First-principles data

Calculations on Ca3P3N7 (P2/c) with GW (G0W0 from r²SCAN) yield a calculated band gap of 5.5 eV.
Calculations on monoclinic N$_{3}$ScW (C2/m, monoclinic) (same cell size and shape as YWN$_{3}$) with hybrid DFT (HSE06) yield a calculated band gap of 1.5 eV.
With r²SCAN+rVV10, we obtain for Tl2SnIBrCl2 (I4mm) a calculated band gap of 1.5 eV.
With DFT (LDA), we obtain for monoclinic Cd$_{3}$MgS$_{4}$Te$_{2}$Zn$_{2}$ (Cm, monoclinic) a calculated band gap of 0.6 eV.
Calculations on Sc2FeAlC (P4/mmm) (at 12 GPa) with DFT-PBEsol yield a calculated band gap of 0.0 eV.
Calculations on monoclinic cesium hexachlorotantalate (C2/m, monoclinic) with hybrid DFT (HSE06) yield a calculated band gap of 4.1 eV.
With DFT (r2SCAN), we obtain for tetragonal AuFe$_{2}$Sc$_{5}$ (I4/mcm, tetragonal) a calculated band gap of 0.0 eV.
Calculations on triclinic C$_{9}$H$_{8}$N$_{2}$O$_{7}$S (P-1, triclinic) with r²SCAN+rVV10 yield a calculated band gap of 2.1 eV.